Calculated properties

W₂As₃S₄ (112̄3) surface (No. 149)
functional: r2SCAN+rVV10
surface energy: 1.11 J/m²

distrontium stannate (No. 64), neutral O monovacancy, lattice site 8e, (x, y, z) = (0.25, 0.48, 0.25), at the O-rich chemical potential
functional: r2SCAN
unrelaxed formation energy: 5.17 eV
change of net moment: 0.0 μB

Cu₃Ga₃SiSe₈ (No. 81), Al incorporated on the Si sublattice
functional: HSE06
transition level above valence band (0/-1): 0.09 eV
transition level below conduction band (0/-1): 1.90 eV

2H-VTe2 (P63/mmc)
functional: r2SCAN+rVV10
largest atomic moment: 1.22 μB
magnetisation: 0.00 T
lead of parallel spins over the best other order: -4 meV per magnetic atom

BaLaCl₄ (No. 15)
functional: r2SCAN+rVV10
electrons per atom (filled shells, Cl 3p): 5.6
band centre from the Fermi level (filled shells, Cl 3p): -6.65 eV

CsCuTiSeS2 (C2221)
functional: Slack's formula on r2SCAN+rVV10's elastic constants
lattice thermal conductivity at 300 K by Slack's formula: 1.2 W/(m K)

SrTi₄(AsO₄)₆ (No. 148)
functional: HSE06
calculated least direct gap: 4.92 eV
calculated band gap with spin-orbit coupling: 4.88 eV

cobaltous fluoride (No. 60)
functional: r2SCAN+rVV10
density: 4.76 g/cm³
energy above competing phases: 13 meV/atom
cohesive energy: 4.48 eV/atom
experiment: CoF2 (P42/mnm): cohesive energy 4.37 eV per atom (heats of formation); CoF2 (tetragonal, P42/mnm): density 4.46 g/cm³